According to HSE06, the cesium plutonium bromide CsPu2Br6 (C2/m) has a calculated VBM–CBM gap of 0.6 eV.

At the HSE06 level, FeC4O4·2H2O (R-3) shows a calculated VBM–CBM gap of 3.0 eV.

At the PBEsol level, Rb2TeO4 (I4/mmm) shows a calculated VBM–CBM gap of 1.2 eV.

At the vdW-DF-C09 level, ordered CBr0.5I0.5 (C2/c) shows a calculated VBM–CBM gap of 1.2 eV.

According to r²SCAN+rVV10, HgBSe (R-3m) has a calculated VBM–CBM gap of 0.0 eV.

According to PBEsol, GaAl3As2PSb (Pm) (+1% biaxial strain parallel to (001), zero out-of-plane strain) (remark: doubtful: the gap is so narrow that the bands may be crossed or inverted) has a calculated VBM–CBM gap of 0.1 eV.

According to HSE06, ordered Rb0.75Li0.25Br (R-3c) has a calculated VBM–CBM gap of 5.3 eV.

According to HSE06, the chromium titanium sulfide CrTi3S6 (R-3) has a calculated VBM–CBM gap of 0.2 eV.

At the r²SCAN+rVV10 level, the sodium silver uranium telluride Na3AgU2Te6 (C2/m) shows a calculated VBM–CBM gap of 0.3 eV.

According to r2SCAN, Lu3SeS2 (P-3m1) has a calculated VBM–CBM gap of 0.0 eV.

At the M08-HX level, NaBaLaBr6 (P3) (+1% biaxial strain in the (0001) plane) shows a calculated VBM–CBM gap of 7.1 eV.

At the HSE06 level, the calcium tin fluoride CaSn2F6 (P2_1/c) shows a calculated VBM–CBM gap of 4.3 eV.